DFT results

With r²SCAN, we obtain for the (001) surface of Gd3Y13O24 (C2) (ending in YO3 over 2 Y and, on the other side, ending in O over YO) a surface energy γ̄ (mean of top and bottom surfaces) of 1.34 J m-2, a position of filled surface states above the valence band edge of 0.31 eV, a depth of empty surface states below the conduction band minimum of 0.67 eV and a half the trace of the mean surface stress tensor (tensile positive) of 0.2 N/m.
With MACE-MPA-0 (machine-learned potential), we obtain for tetragonal CaAg$_{4}$Zn$_{2}$ (I4/mmm) a wavenumber of the lowest-lying optical phonon at the Brillouin zone centre (negative if imaginary) of 44.93 1/cm.